Computed values

1. ordered Hf0.5Zr0.5GeSe4 (space group #82): MVS density of states N(E) averaged over approximately E_F ± 0.4 eV 0.155 states/eV per atom
2. ε-HfH2 (space group I4/mmm): r²SCAN principal component of the electric field gradient at the hafnium site -3.29 ×10²¹ V/m², asymmetry parameter of the electric field gradient at Hf 0.00, Hf quadrupolar coupling constant C_Q (absolute value) 268 MHz, position of the highest-frequency peak in the hafnium NQR spectrum 57.5 MHz, principal component of the electric field gradient at the hydrogen site 0.00 ×10²¹ V/m²
3. diopside (calcium magnesium disilicate) (space group #15): AM05 elastic constant C33 254 GPa, elastic constant C44 74.0 GPa, elastic constant C66 64.9 GPa
4. CuSrAs (space group #194): r2SCAN with spin–orbit coupling (remark: The undoped crystal's own electrons and holes change the coefficient by 10 μV/K or more up to 10¹⁹ per cm³ at 300 K, up to 10¹⁹ at 600 K and up to 10²⁰ at 900 K, and the second set's often at heavier doping and lower temperature too. Those values hang on the gap, and on giving electrons and holes the same relaxation time. r2SCAN usually makes a gap too narrow. HSE06 gives these bands a gap of 0.49 eV) 300 K thermoelectric power (TEP) without doping 60 μV/K, 600 K thermoelectric power (TEP) without doping 57 μV/K, 900 K thermoelectric power (TEP) without doping 51 μV/K
5. Al3Ga3ScN7 (space group #8): r²SCAN calculated max. energy gap near E_F 3.228 eV, calculated HOMO-LUMO energy gap ΔE_HL 3.228 eV
6. YbFrCl3 (space group #221): r2SCAN+rVV10 isochoric specific heat capacity (298 K) 0.240 J/g·K
7. c-boron nitride, point defect N_i: DD-RSH-CAM (+/0) CTL above the VBM 1.65 eV, (+/0) CTL below the CBM 4.91 eV, (0/−) CTL above the VBM 3.82 eV, (0/−) CTL below the CBM 2.74 eV
8. InGa3N4 (space group P-43m), holes: r2SCAN with spin–orbit coupling maximum power factor per unit relaxation time (PF/τ) at 300 K 25 ×10¹⁰ W/(m K² s), maximum power factor per unit relaxation time (PF/τ) at 600 K 65 ×10¹⁰ W/(m K² s), maximum power factor per unit relaxation time (PF/τ) at 900 K 100 ×10¹⁰ W/(m K² s)
9. GaNi6La12 (space group #204): r²SCAN occupation n_5d per La atom 2.3, occupied La 5d band center relative to the Fermi level -1.63 eV, occupation n_4f per La atom 0.2, occupied La 4f band center relative to the Fermi level -1.45 eV, occupation n_3d per Ni atom 8.8, occupied Ni 3d band center relative to the Fermi level -2.15 eV
10. hafnium trisulphide (space group #63), point defect Se_S, at (0.2, 0.91, 0.25), Wyckoff 8g, synthesis conditions most conducive to this defect: r2SCAN+rVV10 with HSE06 band edges defect formation energy at the valence band maximum (q = 0) 0.14 eV, defect formation energy at the valence band maximum (q = -1) 1.93 eV, defect formation energy at the valence band maximum (q = -2) 3.48 eV
11. SnRhS (space group #14): r²SCAN √⟨u_a²⟩ of S at 298 K 0.070 Å, square root of the b-axis mean-square displacement of S at 298 K 0.067 Å, rms displacement of S along c at 298 K 0.068 Å
12. HfAs2O6F2 (space group P-3m1): TASK calculated band gap 5.78 eV